Compound  Space group  Case  Method  Remark  Result
Nb4GeC3  P6_3/mmc, #194  -  PET-OMAD-S (machine-learned potential)  -  elastic stiffness constant C44 155.2 GPa; Hill-averaged Poisson ratio 0.268; polycrystalline longitudinal sound velocity 6.749 km s⁻¹; transverse sound velocity vt of the polycrystalline aggregate 3.798 km s⁻¹; elastic-constant Debye temperature TD 541.6 K
Ba3WO6  P1, #1  -  DFT (r2SCAN)  -  elastic constant C11 141 GPa; elastic constant C12 73.0 GPa; elastic constant C13 67.6 GPa; elastic constant C22 157 GPa; elastic constant C23 66.2 GPa; elastic constant C33 145 GPa
Y2Ag2ZrSnS8  C2/m, #12  -  DFT (PBEsol)  -  heat of formation -1.21 eV per atom
As2SO6  P2_12_12, #18  substitutional aluminum impurity at the arsenic site  hybrid DFT (HSE06)  further charges may be stable  E(-/0) - E_VBM 3.89 eV; E_CBM - E(-/0) 1.91 eV; E(2-/-) - E_VBM 4.52 eV; E_CBM - E(2-/-) 1.27 eV